Simulation summary

With r2SCAN, we obtain for URbO₃Cl in P2₁/m (at 300 K) a phonon frequency below which 50% of the heat is carried of 58 cm⁻¹ and a phonon frequency below which 90% of the heat is carried of 496 cm⁻¹.

With r²SCAN+rVV10, we obtain for GaIn₂BiS₆ in P2₁/m (at 300 K) a phonon frequency below which 50% of the heat is carried of 35 cm⁻¹ and a phonon frequency below which 90% of the heat is carried of 117 cm⁻¹.

Calculations on La4SbTe2Se in P2/m (at 300 K) with r²SCAN+rVV10 yield a phonon frequency below which 50% of the heat is carried of 55 cm⁻¹ and a phonon frequency below which 90% of the heat is carried of 99 cm⁻¹.

With r²SCAN+rVV10, we obtain for Ba₂HOBr in P3m1 (at 300 K) a phonon frequency below which 50% of the heat is carried of 52 cm⁻¹ and a phonon frequency below which 90% of the heat is carried of 90 cm⁻¹.

Calculations on Ga₄HgP₄Se in R3m (at 300 K) with r2SCAN yield a phonon frequency below which 50% of the heat is carried of 90 cm⁻¹ and a phonon frequency below which 90% of the heat is carried of 137 cm⁻¹.

With r2SCAN, we obtain for Ge3O4 in Pbam (at 300 K) a phonon frequency below which 50% of the heat is carried of 69 cm⁻¹ and a phonon frequency below which 90% of the heat is carried of 190 cm⁻¹.

Calculations on BaCa5Te6 in C2/m (at 600 K) with r²SCAN+rVV10 yield a phonon frequency below which 50% of the heat is carried of 38 cm⁻¹ and a phonon frequency below which 90% of the heat is carried of 80 cm⁻¹.

With r²SCAN+U, we obtain for YCoTeO6 in P-31c (at 600 K) a phonon frequency below which 50% of the heat is carried of 81 cm⁻¹ and a phonon frequency below which 90% of the heat is carried of 218 cm⁻¹.